{"formula": "tantalum trichloride", "sg": "C2/m, #12", "xc": "DFT-PBEsol", "spin moment of Ta [μB]": 0.00}